Calculated properties

At the DFT (r2SCAN) level, monoclinic uranyl molybdate (P2_1/c) shows a shear modulus μ of 19 GPa and an E of 43 GPa.
According to r²SCAN+rVV10, orthorhombic CsLuCdTe3 (Cmcm) has a shear modulus μ of 15.4 GPa, an E of 37.7 GPa, a lateral contraction ratio ν of 0.23, a D_calc of 6.16 g/cm^3, a hydrostatic bulk modulus of 21.5 GPa and a universal elastic anisotropy index of 0.82. Experimentally, it has a density of 6.106 g/cm³ (orthorhombic, calculated from X-ray cell).
According to DFT (r2SCAN), clinokurchatovite (CaMgB2O5) has a shear modulus μ of 61 GPa and an E of 155 GPa.
At the DFT (r2SCAN) level, tetragonal Mn2IrGa (P4/mmm) shows a shear modulus μ of 72.5 GPa, an E of 188 GPa, a lateral contraction ratio ν of 0.30, a D_calc of 11 g/cm^3, a hydrostatic bulk modulus of 156 GPa and a universal elastic anisotropy index of 0.99.
According to r²SCAN+rVV10, trigonal La2PBr2 (P-3m1) has a shear modulus μ of 16.0 GPa, an E of 40.7 GPa, a lateral contraction ratio ν of 0.27, a D_calc of 4.95 g/cm^3, a hydrostatic bulk modulus of 27.3 GPa and a universal elastic anisotropy index of 0.99.
At the DFT (r2SCAN) level, rhombohedral scandium orthoaluminate (R-3) shows a shear modulus μ of 106 GPa, an E of 274 GPa, a lateral contraction ratio ν of 0.29, a D_calc of 3.97 g/cm^3, a hydrostatic bulk modulus of 216 GPa and a universal elastic anisotropy index of 0.59. In experiments on ScAlO3 (orthorhombic perovskite, Pnma), the bulk modulus is 218 GPa (298 K). In experiments on ScAlO3 (perovskite, Pnma), the shear modulus is 140 GPa (isotropic aggregate) and the density is 4.28 g/cm³.
At the DFT (r2SCAN) level, cubic BaSrMgGa (F-43m) shows a shear modulus μ of 14.2 GPa, an E of 35.3 GPa, a lateral contraction ratio ν of 0.24, a D_calc of 3.81 g/cm^3, a hydrostatic bulk modulus of 22.9 GPa and a universal elastic anisotropy index of 1.5.
At the DFT (r2SCAN) level, tetragonal LaNb2Ge2 (I4/mmm) shows a shear modulus μ of 52.1 GPa, an E of 136 GPa, a lateral contraction ratio ν of 0.31, a D_calc of 7.47 g/cm^3, a hydrostatic bulk modulus of 118 GPa and a universal elastic anisotropy index of 5.4.
At the DFT (r2SCAN) level, orthorhombic Sc4C2Sb (Cmcm) shows a shear modulus μ of 69.1 GPa, an E of 172 GPa, a lateral contraction ratio ν of 0.24, a D_calc of 4.48 g/cm^3, a hydrostatic bulk modulus of 111 GPa and a universal elastic anisotropy index of 0.28.
At the DFT (r2SCAN) level, CaFe6Ge6 (P6/mmm) shows a shear modulus μ of 82.4 GPa, an E of 201 GPa, a lateral contraction ratio ν of 0.22, a D_calc of 7.27 g/cm^3, a hydrostatic bulk modulus of 120 GPa and a universal elastic anisotropy index of 0.25.
According to DFT (r2SCAN), cubic Hf2C (Fd-3m) (spin-unpolarized) has a shear modulus μ of 79.1 GPa and an E of 202 GPa.